Simulation summary

Task: estimate the r2SCAN+DMFT at 600 K, paramagnetic result for AlO3V in R-3 (double counting: following, bands: r2scan, kelvin: 600).
Answer: paramagnet's largest lasting local moment along one axis by DMFT 1.93 μB and largest instantaneous local moment along one axis by DMFT 2.14 μB

Q: What does r2SCAN+U give for CaCuGe2O6 in P21/c?
A: The quadrupole coupling size (Cu) is 90.9 MHz and the highest NQR line (Cu) is 47.5 MHz.

Q: What does r2SCAN give for monoclinic zinc metasilicate pyroxene?
A: The electron Frohlich coupling is 2.04, the electron polaron binding is 137 meV, the electron polaron mass is 0.63 m_e, the hole Frohlich coupling is 5.38, the hole polaron binding is 386 meV and the mean longitudinal polar phonon is 66 meV.

Task: estimate the HISS result for Au substituting for Rh in Nb3Rh in Pm-3n (25% Au).
Answer: density of states within about 0.4 eV of the Fermi level 0.702 states/eV per atom